Calculated properties

crystal	symmetry	case	method	remark	result
tetragonal CrFe2	I4/mmm	-	r2SCAN	-	reflectance dip wavelength 630 nm; reflectance R(λ_dip) 52 %
zinc-blende GaSb	F-43m	Zn on Ga's site next to Zn on Ga's site	HSE06	-	binding energy (Fermi level at the valence band maximum, positive means attraction) -0.23 eV; binding energy (Fermi level in the middle of the gap, positive means attraction) -0.23 eV; binding energy (Fermi level at the conduction band minimum, positive means attraction) -0.23 eV; binding energy (neutral defects, positive means attraction) -0.23 eV
TlBr2	Pnna	-	r²SCAN + spin-orbit coupling	-	intrinsic Seebeck coefficient along the a axis at 900 K -884 μV K⁻¹; undoped b-axis Seebeck coefficient at 900 K -946 μV K⁻¹; thermoelectric power of the undoped crystal parallel to the c axis at 900 K -713 μV K⁻¹
rhombohedral Ga2CrVO6	R3	at 300 K	r²SCAN+U	-	cubic anharmonic force as a percentage of the harmonic force at classical thermal displacements 13; percentage contribution of four-phonon processes to the scattering of heat-carrying phonons 6; percentage of lattice thermal conductivity from wave-like tunnelling 5
tetragonal SrMgAsH	P4/nmm	-	r2SCAN	-	occupation n_4s per As atom 1.8; centre of gravity of the occupied As 4s states with respect to the top of the valence band -9.80 eV; occupation n_4p per As atom 4.9; centre of gravity of the occupied As 4p states with respect to the top of the valence band -1.59 eV; occupation n_1s per H atom 1.6; centre of gravity of the occupied H 1s states with respect to the top of the valence band -2.30 eV
rhombohedral CuMgF6	R-3	-	r²SCAN + spin-orbit coupling	-	Cu orbital moment for magnetization along [1 −0.03 0.27] 0.012 μB; Cu orbital moment for magnetization along [0.11 1 0.21] 0.041 μB
cervantite (diantimony tetroxide)	-	at 600 K	r2SCAN	-	50% thermal conductivity accumulation frequency 56 cm⁻¹; 90% thermal conductivity accumulation frequency 228 cm⁻¹
Sc4NiZn2Ga	R-3m	-	r2SCAN	-	volume per atom 17.7 Å^3/atom
triclinic ordered GeSe0.75S0.25	P-1	Ga-for-Ge substitution (GaGe), site 2i at 0.24 0.87 0.38	r²SCAN+rVV10 with HSE06 band edges	-	zero-phonon line energy E_ZPL for capture of an electron by the defect with charge 0 1.00 eV; Franck-Condon shift dFC for capture of an electron by a center of charge 0 0.32 eV; mean phonon energy ħω for electron capture at q = 0 22 meV; S (Huang–Rhys, lower bound) for e⁻ capture at q = 0 14.4; classical electron capture barrier for charge state 0 0.36 eV; luminescence peak if a centre of charge 0 captures an electron radiatively 0.68 eV
monoclinic LaGa2Al	C2/m	-	r2SCAN	-	ρλ along the worst axis 61.1 ×10⁻¹⁶ Ω m²
tetragonal Zr5Ru4Rh	P4/mmm	-	r2SCAN	-	mean atoms-in-molecules (AIM) basin volume for Zr 13.1 Å3; mean atoms-in-molecules (AIM) basin volume for Ru 21.6 Å3; mean atoms-in-molecules (AIM) basin volume for Rh 21.4 Å3
SrPbF6	R-3	on the lattice of SrSnF6	r²SCANh	-	calculated minimum direct band gap 5.582 eV
cubic Sc4Ru7Ge6	Im-3m	-	vdW-DF3-opt1	-	DOS near EF (about ±0.4 eV) 0.751 states/eV per atom
tetragonal La14MgAl	P4/mmm	-	r2SCAN	-	mean atoms-in-molecules (AIM) basin volume for La 34.6 Å3; mean atoms-in-molecules (AIM) basin volume for Mg 30.3 Å3; mean atoms-in-molecules (AIM) basin volume for Al 37.9 Å3
orthorhombic Li2PoO3	Cmme	-	r²SCAN+rVV10	-	density of states effective mass of holes 6.4 mₑ; effective density of states in the valence band at 300 K 4e+20 per cm³; energy separation between the two highest valence bands 0.16 eV
rhombohedral HoMg2Co9	R-3m	(10-11) surface plane	r2SCAN	-	surface energy γ 1.84 J m⁻²
Ba2As	Fm-3m	(110) surface, 16.4 Å film	vdW-DF2	-	workfunction 1.17 eV
a-Sr0.8Hf0.2O1.2/gallium nitride	-	-	r²SCAN with hybrid band edges	a learned potential made the glass	valence band offset (semiconductor relative to the insulator) 0.124 eV
monoclinic La(CN2)Cl	P2_1/m	interstitial H atom (H_i)	DD-RSH-CAM	-	charge-state transition level (+/−) referenced to the VBM 3.64 eV; charge-state transition level (+/−) under the CBM 1.92 eV
LiAc3V2O9	C2	-	r²SCAN+U	-	magnitude of e²qQ/h at the V site 6.17 MHz; highest pure quadrupole resonance frequency of vanadium 1.31 MHz
orthorhombic TiNiGe	Pnma	mobile holes (h⁺)	r²SCAN + spin-orbit coupling	The undoped crystal's own electrons and holes change the coefficient by 10 μV/K or more up to 10²¹ per cm³ at 300 K, up to 10²¹ at 600 K and up to 10²¹ at 900 K, and the second set's often at heavier doping and lower temperature too. Those values, of which some even have their sign reversed, hang on the overlap, and on giving electrons and holes the same relaxation time. HSE06 gives these bands no gap	maximum PF/τ at 300 K 5.7 ×10¹⁰ W/(m K² s); maximum PF/τ at 600 K 3.3 ×10¹⁰ W/(m K² s); maximum PF/τ at 900 K 0.30 ×10¹⁰ W/(m K² s)
tetragonal Cu2SnGaP4	I-4	-	r²SCAN+D3(BJ)	-	volume per atom 19.5 Å^3/atom
cubic neodymium hexaboride	Pm-3m	-	r2SCAN	-	lightness in the CIE L*a*b* color space 41; redness (a*) 13; b* value -27; CIELAB chroma 30
trigonal SnV2O6	P-31m	-	r2SCAN	-	DOS at EF with SOC 0.05 per eV per atom
YMn2Se4	Cmcm	-	r²SCAN + spin-orbit coupling	-	theoretical maximum energy product 85 kJ/m³; magnetization due to electron spin 0.68 T
1L-WSeTe/1L-ZrSSe	-	-	r²SCAN+rVV10	unreliable, as it has next to no gap	E_bind 16.29 meV/Å²; interface spacing 3.661 Å; interlayer dipole step -0.488 eV
Ga3AlN4	P-43m	C on N's site, in the growth that favours it most	r²SCAN with HSE06 band edges	further charges may be stable	defect formation energy at mid-gap 2.33 eV
cubic LiYRuH6	F-43m	-	r2SCAN	-	energy above the convex hull 0.0 meV per atom; cohesive energy per atom 3.51 eV/atom; density 4.21 g cm⁻³
Ca4Pt2N	I4/mmm	-	r2SCAN	-	unscreened plasma frequency 2.84 eV; rms band velocity at the Fermi level 4.10 ×10⁵ m/s; λ × ρ0 29.3 ×10⁻¹⁶ Ω m²; lowest Drude plasma frequency 1.93 eV; max. plasma freq. 3.20 eV; ρλ product along the best axis 24.0 ×10⁻¹⁶ Ω m²
CsCeHgS3	Cmcm	-	r²SCAN+rVV10	-	electron band mass 0.40 mₑ
monoclinic LiAc2PtO6	P2_1/c	-	r2SCAN	-	closest Pt–O contact distance 1.97 Å; closest Li–O contact distance 2.05 Å; closest Ac–O contact distance 2.55 Å
orthorhombic BaLaGa3O7	Cmm2	-	r2SCAN	-	hydrostatic piezoelectric charge coefficient 2.4 pC/N; lowest principal piezoelectric d coefficient (E ∥ polar axis) -1.0 pC/N; maximum shear-mode piezoelectric charge coefficient 15.9 pC/N; maximum thickness-shear electromechanical coupling coefficient k² 6.24 %